| Formula | Space group | System | Method | Remark | Result |
|---|---|---|---|---|---|
| KLiHgTe2 | No. 119 | - | DFT (PBEsol) | - | directional harmonic mean hole mass ⟨1/m_h*⟩⁻¹ 0.148 mₑ; Hill-averaged shear modulus G_H 8.20 GPa; E_VRH 21.88 GPa; C11 48.32 GPa; C12 6.87 GPa |
| β-acetonitrile (C2H3N) | - | at 2 GPa | r2SCAN+D3(BJ) | - | directional harmonic mean hole mass ⟨1/m_h*⟩⁻¹ 1.478 mₑ |
| BaSrMo2O8 | I-4m2 | - | DFT (PBEsol) | doubtful | directional harmonic mean hole mass ⟨1/m_h*⟩⁻¹ 2.433 mₑ |
| CsLiMgTe2 | No. 119 | - | DFT (PBEsol) | - | directional harmonic mean hole mass ⟨1/m_h*⟩⁻¹ 1.012 mₑ; Hill-averaged shear modulus G_H 12.56 GPa; E_VRH 31.05 GPa; C11 43.46 GPa; C12 8.27 GPa |
| ordered MgSi0.5Ge0.5Sb2 | No. 82 | - | TM | - | directional harmonic mean hole mass ⟨1/m_h*⟩⁻¹ 0.168 mₑ |
| BaCaSbF | P4/nmm | - | r2SCAN+SOC | - | directional harmonic mean hole mass ⟨1/m_h*⟩⁻¹ 0.939 mₑ |
| Li2GeSe3 | No. 9 | - | DFT (r2SCAN) | - | directional harmonic mean hole mass ⟨1/m_h*⟩⁻¹ 0.628 mₑ |
| BaCdBiH | No. 156 | - | DFT (PBEsol) | - | directional harmonic mean hole mass ⟨1/m_h*⟩⁻¹ 0.179 mₑ; Hill-averaged shear modulus G_H 23.85 GPa; E_VRH 58.93 GPa; C11 89.35 GPa; C12 29.06 GPa |